First-principles data

P63/mmc Os(0001) on P21/m MoTe2(001) was studied in r2SCAN+rVV10, where its separation work equals 1.61 J/m^2, its minimum distance across the interface d_min equals 2.67 Å and its ΔΦ (Os relative to MoTe2) equals 0.75 eV.
R3m NiS(11-20) on P-3m1 CaCd2As2(0001) was studied in r2SCAN+rVV10 (remark: this method failed a lab check: work of separation), where its separation work equals 0.74 J/m^2.
Within r2SCAN+rVV10, a hexagonal silicon nitride (0001)/cubic ceria(111) junction is found to have a separation work of 3.10 J/m^2, a minimum distance across the interface d_min of 1.66 Å and a potential step due to the interface dipole of 1.57 eV.
an orthorhombic germanium monosulfide (001)/cubic rubidium iodide (100) junction was studied in r2SCAN+rVV10, where its separation work equals 0.19 J/m^2, its minimum distance across the interface d_min equals 3.46 Å and its potential step due to the interface dipole equals 0.29 eV.
a hexagonal chromium aluminum carbide (0001)/tetragonal potassium tetrachloropalladate(II) (001) junction was studied in r2SCAN+rVV10 (remark: this method failed a lab check: work of separation), where its separation work equals 0.18 J/m^2.
a vacancy-ordered double perovskite cesium zirconium chloride (111)/hexagonal zinc sulfide (10-10) [4H polytype] junction was studied in r2SCAN+rVV10, where its separation work equals 0.308 J/m^2, its minimum distance across the interface d_min equals 2.52 Å and its potential step due to the interface dipole equals -1.62 eV.
an orthorhombic germanium monosulfide (100)/orthorhombic silicon diselenide (100) junction was studied in r2SCAN+rVV10, where its separation work equals 0.17 J/m^2, its minimum distance across the interface d_min equals 3.36 Å and its potential step due to the interface dipole equals 0.11 eV.
Within r2SCAN+rVV10, a cubic Pd3Sn(110)/L21 Co2FeAl(110) junction is found to have a separation work of 3.72 J/m^2, a minimum distance across the interface d_min of 2.48 Å and a ΔΦ (Pd3Sn relative to Co2FeAl) of -0.54 eV.
Within r2SCAN+rVV10, the silver(111)/nickel disilicide (111) interface is found to have an ideal work of separation (W_sep) of 2.03 J/m^2, a work of adhesion W_ad (at most 2γ_metal) of 2.03 J/m^2, a contact angle θ of 50 ° and an equilibrium interfacial distance d_0 of 2.12 Å.
Within r2SCAN+rVV10, Fe(110) on Ta2C(01−11) (anti-CdI2 structure) is found to have an ideal work of separation (W_sep) of 4.17 J/m^2, a work of adhesion W_ad (at most 2γ_metal) of 4.17 J/m^2, a contact angle θ of 62.0 ° and an equilibrium interfacial distance d_0 of 2.05 Å.
a tetragonal Ta2Se(001)/cubic cadmium telluride (100) junction was studied in r2SCAN+rVV10 (remark: this method failed a lab check: work of separation), where its separation work equals 0.387 J/m^2.
Within r2SCAN+rVV10, a tetragonal tantalum dioxide (100)/rhombohedral aluminum fluoride (01-12) junction (remark: this method failed a lab check: work of separation) is found to have a separation work of 1.49 J/m^2.
Within r2SCAN+rVV10, the bismuth(0001)/C54-type titanium disilicide (111) interface is found to have an ideal work of separation (W_sep) of 0.68 J/m^2, a work of adhesion W_ad (at most 2γ_metal) of 0.62 J/m^2 and an equilibrium interfacial distance d_0 of 2.22 Å.
a tetragonal zinc diphosphide (001)/rhombohedral iridium trifluoride (10-14) junction was studied in r2SCAN+rVV10, where its separation work equals 2.22 J/m^2, its minimum distance across the interface d_min equals 1.91 Å and its potential step due to the interface dipole equals -2.44 eV.
a titanium disilicide (010) [Fddd]/wurtzite-derived Zn2PN3(100) junction was studied in r2SCAN+rVV10 (remark: this method failed a lab check: work of separation), where its separation work equals 1.87 J/m^2.
Fm-3m Co2FeAl(100) on Pnma CaSnO3(010), fit 2 was studied in r2SCAN+rVV10 (remark: this method failed a lab check: work of separation), where its separation work equals 2.56 J/m^2.
Within r2SCAN+rVV10, the chromium(110)/boron oxide (01−11) interface (remark: this method failed a lab check: a work of adhesion's change between two substrates) is found to have an ideal work of separation (W_sep) of 0.770 J/m^2, a work of adhesion W_ad (at most 2γ_metal) of 0.771 J/m^2 and a contact angle θ of 139 °.
Within r2SCAN+rVV10, P41212 SiO2(001) on Pmc21 InGaN2(010) [wurtzite (10-10)] is found to have a separation work of 2.50 J/m^2, a minimum distance across the interface d_min of 1.73 Å and a potential step due to the interface dipole of 2.82 eV.
an orthorhombic barium titanate (010)/tetragonal tin monoxide (001) junction was studied in r2SCAN+rVV10, where its separation work equals 0.373 J/m^2, its minimum distance across the interface d_min equals 3.27 Å and its potential step due to the interface dipole equals -0.242 eV.
Within r2SCAN+rVV10, an enargite-type copper selenophosphate (010)/cubic ceria(111) junction is found to have a separation work of 0.739 J/m^2, a minimum distance across the interface d_min of 1.95 Å and a potential step due to the interface dipole of 0.357 eV.
Pd(111) on Ga2O3(01−12) (corundum structure) was studied in r2SCAN+rVV10 (remark: this method failed a lab check: a work of adhesion's change between two substrates), where its ideal work of separation (W_sep) equals 1.61 J/m^2, its work of adhesion W_ad (at most 2γ_metal) equals 1.61 J/m^2 and its contact angle θ equals 98 °.
the ruthenium aluminide (110)/TiSi-terminated pentatitanium trisilicide (10−11) interface was studied in r2SCAN+rVV10 (remark: this method failed its lab check), where its ideal work of separation (W_sep) equals 3.88 J/m^2, its work of adhesion W_ad (at most 2γ_metal) equals 3.88 J/m^2 and its contact angle θ equals 64 °.
Fm-3m Pd(100) on Fm-3m SrO(100) was studied in r2SCAN+rVV10 (remark: this method failed a lab check: work of separation), where its separation work equals 1.15 J/m^2.
the yttrium(0001)/C-terminated Ti3AlC(001) interface was studied in r2SCAN+rVV10, where its ideal work of separation (W_sep) equals 2.72 J/m^2, its work of adhesion W_ad (at most 2γ_metal) equals 2.42 J/m^2, its contact angle θ equals 0 ° and its equilibrium interfacial distance d_0 equals 2.23 Å.